First-principles data

Al2NbC3 (P3) by r2SCAN+rVV10 → largest local moment 0.13 Bohr magnetons, Js 0.05 T, magnitude of the spin polarisation of the Fermi-level density of states 3 %
Mn2ScB4 (Immm) by r²SCAN → largest local moment 2.55 Bohr magnetons, Js 0.00 T, magnitude of the spin polarisation of the Fermi-level density of states 0.00 %, ferromagnetic stabilization energy relative to the lowest competing magnetic order -14 meV per magnetic atom
zinc-blende cobalt monoxide (F-43m) by HSE06 → largest local moment 2.46 Bohr magnetons, Js 0.00 T, ferromagnetic stabilization energy relative to the lowest competing magnetic order -89 meV per magnetic atom [measured: CoO (NaCl type, Fm-3m): ordered moment = 3.8 μB (for Co, extrapolated to 0 K)]
Zr24CrAl3N32 (Pm-3m) by r²SCAN (remark: the magnetic order is undecided) → largest local moment 2.38 Bohr magnetons, Js 0.05 T, magnitude of the spin polarisation of the Fermi-level density of states 2 %
Nb2FeBa3O9 (P-3m1) by r2SCAN+U → largest local moment 3.51 Bohr magnetons, Js 0.00 T, ferromagnetic stabilization energy relative to the lowest competing magnetic order -2 meV per magnetic atom
Ti3SiN4 (Pm-3m) by HSE06 (remark: the magnetic order is undecided) → largest local moment 0.38 Bohr magnetons, Js 0.00 T, ferromagnetic stabilization energy relative to the lowest competing magnetic order -15 meV per magnetic atom
MnLiSi2O6 (P-1) by r2SCAN+U → largest local moment 3.31 Bohr magnetons, Js 0.00 T, ferromagnetic stabilization energy relative to the lowest competing magnetic order -6 meV per magnetic atom
Cr2Li4Si3O10 (C2/c) by r2SCAN+U → largest local moment 3.11 Bohr magnetons, Js 0.00 T, ferromagnetic stabilization energy relative to the lowest competing magnetic order -15 meV per magnetic atom
HfCu2O5 (P2_1) by r²SCAN (remark: the magnetic order is undecided) → largest local moment 0.55 Bohr magnetons, Js 0.00 T, magnitude of the spin polarisation of the Fermi-level density of states 0.00 %
WNbGaS5 (P1) by r2SCAN+rVV10 → largest local moment 1.06 Bohr magnetons, Js 0.00 T, ferromagnetic stabilization energy relative to the lowest competing magnetic order -1 meV per magnetic atom
Fe2O3 (iron sesquioxide) (C2/m) by r2SCAN+U+rVV10 → largest local moment 3.79 Bohr magnetons, Js 0.00 T, ferromagnetic stabilization energy relative to the lowest competing magnetic order -200 meV per magnetic atom [measured: Fe2O3 (maghemite): saturation magnetisation = 0.54 T; Fe2O3 (α, R-3c): ordered moment = 4.9 μB (for Fe)]
ZnCoMn5N7 (Cm) by r²SCAN → largest local moment 3.35 Bohr magnetons, Js 0.00 T, magnitude of the spin polarisation of the Fermi-level density of states 0.00 %, ferromagnetic stabilization energy relative to the lowest competing magnetic order -61 meV per magnetic atom
ZnRh2Co (Fm-3m) by r²SCAN → largest local moment 2.44 Bohr magnetons, Js 0.85 T, magnitude of the spin polarisation of the Fermi-level density of states 81 %, ferromagnetic stabilization energy relative to the lowest competing magnetic order 198 meV per magnetic atom
Sr15CuO32 (C2/m) by r2SCAN0 (remark: the magnetic order is undecided) → largest local moment 0.74 Bohr magnetons, Js 0.02 T
Nb15CrO13 (P4/mmm) by r²SCAN (remark: the magnetic order is undecided) → largest local moment 3.02 Bohr magnetons, Js 0.09 T, magnitude of the spin polarisation of the Fermi-level density of states 9 %, ferromagnetic stabilization energy relative to the lowest competing magnetic order 2 meV per magnetic atom
CrNdS3 (P2_1/c) by r²SCAN (remark: 4f moments left out) → largest local moment 2.62 Bohr magnetons, Js 0.00 T, ferromagnetic stabilization energy relative to the lowest competing magnetic order -59.2 meV per magnetic atom